First-principles data

Crystal & Symmetry & Theory & Result \\
\hline
NiZnTe & R3m & r2SCAN+rVV10 & bandwidth of hyperbolic dispersion 0.27 eV; mean ε2 over 800–2500 nm (interband only, no Drude term) 12 \\
BaCa2O6 & C2/c & r²SCAN & E_form -2.10 eV atom⁻¹ \\